Sc10Sn3Sb3 in P-62m, no. 189; r2SCAN; energy above the ground-state hull 2 meV atom⁻¹; cohesive energy per atom 4.47 eV atom⁻¹; DOS at the Fermi level 0.73 per eV per atom; unrenormalized Sommerfeld coefficient γ0 27.5 mJ/(mol K²); density 5.26 g/cc; DFT+SOC formation energy -0.861 eV atom⁻¹
YbAgSi in P-62m; r2SCAN; energy above the ground-state hull 19 meV atom⁻¹; cohesive energy per atom 3.67 eV atom⁻¹; DOS at the Fermi level 1.74 per eV per atom; unrenormalized Sommerfeld coefficient γ0 12.33 mJ/(mol K²); density 8.65 g/cc; DFT+SOC formation energy -0.506 eV atom⁻¹
Ba3Sb2O7 in I4/mmm, no. 139; r2SCAN; energy above the ground-state hull 119 meV atom⁻¹; cohesive energy per atom 4.88 eV atom⁻¹; DOS at the Fermi level 0.14 per eV per atom; unrenormalized Sommerfeld coefficient γ0 3.8 mJ/(mol K²); density 6.46 g/cc; DFT+SOC formation energy -2.281 eV atom⁻¹
Ni6Ag2Sn4BiSb in P1, no. 1; PBEsol+DMFT; Sommerfeld coefficient γ 19.04 mJ/(mol K²)
HfTaN in P3m1; r2SCAN, harmonic; ω_upper/ω_lower of the lowest phonon gap (r2SCAN, 1 for no gap) 2.29; r2SCAN-calculated energy of zero-point motion 50.7 meV atom⁻¹; phonon entropy at 298 K calculated with r2SCAN 77.7 J/(mol K)
Sr2MnPdO6 in R-3; r2SCAN+U; 50 K vibrational entropy 13 J/(mol K); 100 K vibrational entropy 55 J/(mol K); 200 K vibrational entropy 146 J/(mol K); 298 K vibrational entropy 221 J/(mol K); 600 K vibrational entropy 377 J/(mol K); 1000 K vibrational entropy 500 J/(mol K)
Tl2AgPdF6 in I4/m, no. 87; r2SCAN; energy above the ground-state hull 10 meV atom⁻¹; cohesive energy per atom 3.31 eV atom⁻¹; DOS at the Fermi level 0.13 per eV per atom; unrenormalized Sommerfeld coefficient γ0 3.1 mJ/(mol K²); density 7.51 g/cc; DFT+SOC formation energy -1.632 eV atom⁻¹
Y3Ru2Cu in P4/mmm, no. 123; r2SCAN, harmonic, at constant volume; r2SCAN harmonic phonon heat capacity at 298 K 144.6 J/(mol K)